Calculated properties

compound, symmetry, method, result
monoclinic Na₂ZnO₂, P2₁/c, DFT-r2SCAN, electron effective mass m_n* (density of states) 0.33 m_0; effective conduction band density of states (300 K) 4.8e+18 cm^-3; E_CB2 − E_CB1 2.60 eV; effective hole mass 2.9 m_0; DOS effective mass m*_DOS (holes) 3.3 m_0; effective density of states for holes at room temperature 1.5e+20 cm^-3
CuMg4O5, C2/m, DFT-r2SCAN, vibrational Helmholtz energy A_vib at 50 K 70 meV/atom; vibrational Helmholtz energy A_vib at 100 K 69 meV/atom; vibrational Helmholtz energy A_vib at 200 K 64 meV/atom; vibrational Helmholtz energy A_vib at 298 K 51 meV/atom; vibrational Helmholtz energy A_vib at 600 K -22 meV/atom; vibrational Helmholtz energy A_vib at 1000 K -176 meV/atom
tetragonal TmZnSn₂, P4/nmm, DFT-r2SCAN, Im ε_inter at ħω = 3 eV 21; Im ε_inter at ħω = 5 eV 7.1
rhombohedral antimony(0001)/trigonal hafnium ditelluride (0001) stack, -, r2SCAN+rVV10, work of separation 0.28 J/m²; minimum interfacial distance 3.51 angstrom; ΔΦ (film relative to the substrate) -0.22 eV